First-principles data

- RbTmP4O12 (P21/c), oxygen-site vacancy (VO), site 4e at 0.16 0.71 0.1: HSE06 hybrid DFT (remark: 4f levels left out) (-/2-) CTL above the VBM 6.67 eV, (-/2-) CTL below the CBM 0.91 eV
- MgCuP (Pnma), interstitial hydrogen (H_i): r2SCAN with HSE06 band edges (+/0) CTL above the VBM 0.48 eV, (+/0) CTL below the CBM 0.01 eV